Calculated properties

We ran revTPSS on a (11-20)-oriented surface of B8 MgTe (film thickness 8.4 Å) (remark: doubtful: it includes the strain energy of another functional's geometry) and found that its specific surface energy is 0.36 J/m2.

When a (012)-oriented surface of MgSi (No. 11) is calculated with r2SCAN, the specific surface energy is 0.74 J/m2.

We ran r2SCAN+rVV10 on a (102)-oriented surface of Cu3AsS4 (No. 121) and found that its specific surface energy is 0.51 J/m2.

When the (001) surface of Ba3Au2Sn3 (Cmcm) is calculated with r2SCAN, the specific surface energy is 0.53 J/m2.

When the (11-20) surface of ZrNbAlC (P-6m2) (6.3 Å film) is calculated with LDA (remark: doubtful: it includes the strain energy of another functional's geometry), the specific surface energy is 2.59 J/m2.

When a (30-31)-oriented surface of AgLa3SiS7 (No. 173) is calculated with r2SCAN+rVV10 (remark: perhaps lowered by a distortion), the specific surface energy is 0.86 J/m2.

We ran r2SCAN on the (031) surface of Pb2Sb2O7 (Ima2) (remark: may be polar) and found that its specific surface energy is 0.94 J/m2.

We ran r2SCAN on the (011) surface of V2SiO5 (P-1) and found that its specific surface energy is 1.33 J/m2.